Computed values

Co₂RuIr₂ (P3̄m1)
functional: r²SCAN
⟨ε2^inter⟩ (800–2500 nm): 83

NaCaVO₄ (Cmcm)
functional: r²SCAN
αe: 6.36
Fröhlich α (holes): 7.34
effective LO phonon energy ħω_LO: 45 meV